HfMoTi2N4 in Pmmm
functional: PBEsol
conventional cell volume (Z = 1): 80.38 Å³
volume per atom: 10.05 Å³

Zn2HfSnN4 in Pc
functional: PBEsol
conventional cell volume: 213.1 Å³
number of formula units Z: 2
volume per atom: 13.32 Å³

Cu13Co2 in C2/m
functional: PET-OMat-S (machine-learned potential)
conventional cell volume: 350.1 Å³
number of formula units Z: 2

RbSnF3 in Pnma
functional: r2SCAN+rVV10
conventional cell volume (20 atoms): 396.0 Å³

Fe2Co3B2 in I41/amd
functional: r2SCAN
conventional cell volume: 268.2 Å³
number of atoms in the cell: 28

SrIrB in Cmce
functional: r2SCAN
conventional cell volume (24 atoms): 473.3 Å³

Pb3Se4 in C2/m
functional: HSE06
conventional cell volume: 423.6 Å³
number of formula units Z: 2
volume per atom: 30.26 Å³

PtNi3Ge2Si2 in Pm
functional: SevenNet-0 (machine-learned potential)
conventional cell volume: 219.8 Å³
number of formula units Z: 2
volume per atom: 13.73 Å³

Li3Au2F5 in Immm
functional: PET-MAD-S 1.6 (machine-learned potential)
remark: doubtful: it relaxed to a cell whose proportions differ from the given one's by over 8%
conventional cell volume (20 atoms): 208.7 Å³

Y17CoZr6O36 in P1
functional: r2SCAN
conventional cell volume: 862.2 Å³
number of atoms in the cell: 60
volume per atom: 14.37 Å³

Mg2Cd5Te7 in Imm2
functional: PET-OMat-S (machine-learned potential)
conventional cell volume: 1002 Å³
number of formula units Z: 2

VCuAl in P4/nmm
functional: HSE06
conventional cell volume: 80.05 Å³
number of atoms in the cell: 6
volume per atom: 13.34 Å³